Formula; Space group; System; Method; Remark; Result
Ti₄GaC₂As; P-6m2; -; r²SCAN; -; "phonon contribution to the basal-plane electrical resistivity at 300 K 29.17 μΩ·cm; 300 K lattice-scattering resistivity along c 49.58 μΩ·cm; electron-phonon coupling constant λ 0.472; mean free path of electrons at 300 K 4.706 nm"
Sc14ZrTi; Amm2; -; r²SCAN; -; bulk modulus B 60 GPa
barium indium antimonide (BaInSb); P3m1; -; r²SCAN+rVV10; -; average volume per atom 35.8 Å³/atom
rubidium europium bromide (Rb₂EuBr₄); Pbam; -; r²SCAN+rVV10; -; total magnetic moment per atom 1.00 μ_B/atom
potassium sodium cobalt fluoride (K₃Na₃CoF₈); R-3m; -; r²SCAN+U; -; average volume per atom 15.6 Å³/atom
palladium zinc arsenide (Pd₆Zn₂As); P4₂/mnm; -; r²SCAN; -; "bare intraband plasma frequency ħω_p 4.62 eV; minimum unscreened plasma energy over polarizations 4.32 eV; Q_LSP (−ε′/ε″) at 633 nm 0.32; fraction of incident sunlight absorbed by an opaque specimen 36 %; visible light transmission (VLT) through a 10 nm film 27 %; width of the hyperbolic region 0.00 eV"
Co-Ni-Ga compound Co₃NiGa₄; P4/mmm; -; r²SCAN; -; "bare plasma frequency ω_pl 4.14 eV; rms electron group velocity at E_F 4.65 ×10⁵ m/s; ρ·λ 14.7 ×10⁻¹⁶ Ω m²; ħω_p,min 4.11 eV; maximum plasma energy ħω_p 4.16 eV; figure of merit ρλ along the optimal transport axis 14.3 ×10⁻¹⁶ Ω m²"
GaSbTeO6; P312; -; GGA-PBEsol; without LO-TO splitting; highest-frequency Γ mode without LO–TO splitting 636 cm-1
Ca-Cu-Sn compound CaCuSn₃; Cmmm; (010)-oriented surface, outermost layer 2 Sn, subsurface Cu; r²SCAN; -; mean of the two principal surface stresses (tension positive) 2.8 N/m
Ag2Mo2O7; P-1; -; PBE+U; it relaxed far from the starting structure; E_f -1.49 eV/atom
Bi₂SbTe₃; P-3m1; -4.5% uniaxial deformation along [0001], cell otherwise fixed; r²SCAN+D3(BJ); -; applied uniaxial stress (σ > 0 for tension) -2.185 GPa
trigonal SbI₃; -; -; r²SCAN+rVV10; -; "mean Sb Bader volume 23.0 Å3; mean I Bader volume 47.0 Å3"
AlTi₄N₃ (0001) grown on Ge₂Sb₂Te₅ (0001); -; -; r²SCAN+rVV10; -; "smallest cross-interface atomic separation 2.64 Å; interface dipole barrier 0.69 eV"
Al₀.₉₆₉B₀.₀₃₁P; F-43m; chemically disordered alloy; HSE; -; "calculated energy gap including spin-orbit interaction 2.22 eV; calculated band gap bowing parameter 1.20 eV"
ZnScTe; R-3m; -; r²SCAN+rVV10; -; "width of the hyperbolic region 0.21 eV; mean interband ε″ (800–2500 nm) 6.6"
Hf₃GeO₈; P-43m; point defect Al_Hf; HSE; -; "(-1/+1) defect level above the top of the valence band 1.35 eV; (-1/+1) defect level below the bottom of the conduction band 4.75 eV"
C7H7NO3; P-1; -; r²SCAN+rVV10; -; "C11 27.0 GPa; C12 11.9 GPa; C13 23.7 GPa; C22 21.6 GPa; C23 10.8 GPa; C33 41.5 GPa"
strontium palladium oxide (Sr₃Pd₂O₅); Immm; -; r²SCAN; -; "bare plasma frequency ω_pl 0.36 eV; rms electron group velocity at E_F 1.45 ×10⁵ m/s; ρ·λ 669 ×10⁻¹⁶ Ω m²; ħω_p,min 0.14 eV; maximum plasma energy ħω_p 0.58 eV; figure of merit ρλ along the optimal transport axis 287 ×10⁻¹⁶ Ω m²"
Rb₃Sc(PO₄)₂; P-3m1; -; r²SCAN; -; "ab-plane hole mass 5.1 m_0; c-axis hole effective mass 2.9 m_0"
CaLaFeSbO6; P1; (1-11) surface, ending in half a plane of O over O and, on the other side, ending in half a plane of O over FeSb; r²SCAN+U; -; "mean surface energy γ 1.09 J/m^2; E_SS − E_V (filled surface states) 0.20 eV; unoccupied surface-state depth (E_c − E_ss) 1.12 eV; isotropic part of the mean tensile surface stress 0.4 N/m"
orthorhombic YF₃; -; point defect Mg_Y; HSE; further charges may be stable; "ZPL (e⁻ capture at q = 0) 8.76 eV; Franck–Condon shift for electron capture at charge 0 2.98 eV; average phonon energy for electron capture in charge state 0 59 meV; lower limit of the Huang-Rhys parameter for electron capture at q = 0 50.3; classical CC-diagram barrier to nonradiative electron trapping by a defect of charge 0 2.81 eV; vertical emission energy for radiative electron capture by the 0 state 5.78 eV"
lanthanum aluminum nitride (LaAlN₂); P3₁21; -; r²SCAN; -; "electronic contribution to the dielectric constant 6.22; frequency of the lowest Γ-point optical mode 115 cm-1; wavenumber of the highest vibrational mode at the Brillouin zone center with TO–LO splitting 848 cm-1; mean infrared-active phonon frequency 244 cm-1"
β-InSe; -; electron transport; PBEsol on HSE06 bands; -; "carrier drift mobility (300 K) 1100 cm²/(V s); 300 K thermoelectric weighted mobility (μ_W) 49 cm²/(V s); diffusivity at 300 K 28 cm²/s; momentum relaxation time at 300 K 83 fs; acoustic-mode share of the electrical resistance to the nearest 5 per cent 5; conductivity mass (300 K) 0.14 m_0"
ordered Sc₀.₅Ga₀.₅N; Cm; [010] axis strained uniaxially by +2%; PET-OMAD-S (machine-learned potential); -; lowest optical phonon frequency at Γ (imaginary shown as negative) 134.8 cm-1